Simulation summary

TiMn₂Pt₉ (P4/mmm, no. 123)
functional: r2SCAN
states at the Fermi level: 0.80 per eV per atom

CaSc (P4/nmm)
functional: r2SCAN
states at the Fermi level: 0.87 per eV per atom

Au₄Sn₃ (I-43d, no. 220)
functional: r2SCAN
states at the Fermi level: 0.37 per eV per atom

La₂Fe₂In (Immm, no. 71)
functional: r2SCAN
states at the Fermi level: 0.77 per eV per atom

VFe₂Zn (Fm-3m, no. 225)
functional: r2SCAN
states at the Fermi level: 1.25 per eV per atom

6H-perovskite Ba₃LaIr₂O₉
functional: r2SCAN
states at the Fermi level: 0.29 per eV per atom

Zn2Al3 (C2/m)
functional: r2SCAN
states at the Fermi level: 0.36 per eV per atom

Fe4Rh5Cu (P4/mmm)
functional: r2SCAN
states at the Fermi level: 0.38 per eV per atom

Sr₃CuAu₃ (C2/m, no. 12)
functional: r2SCAN
states at the Fermi level: 0.52 per eV per atom

MgHfRuRh (F-43m)
functional: r2SCAN
states at the Fermi level: 0.55 per eV per atom

NbWIr6 (P-6m2)
functional: r2SCAN
states at the Fermi level: 0.44 per eV per atom

Ag₃CrCl₂F₆ (C2/m, no. 12)
functional: r²SCAN+U
states at the Fermi level: 0.26 per eV per atom

Pd₂ZrTe₃ (P2₁/m, no. 11)
functional: r²SCAN+rVV10
states at the Fermi level: 0.65 per eV per atom

Zr₄CuSi₄ (C2/m, no. 12)
functional: r2SCAN
states at the Fermi level: 0.36 per eV per atom

Y₃Co₃Al (Cmcm, no. 63)
functional: r2SCAN
states at the Fermi level: 0.54 per eV per atom

Y₂RhCu₂ (C2/m, no. 12)
functional: r2SCAN
states at the Fermi level: 0.50 per eV per atom